First-principles data

## NaPO3NH3 in P63
r2SCAN meta-GGA results
cell volume V: 171.2 Å³
number of formula units Z: 2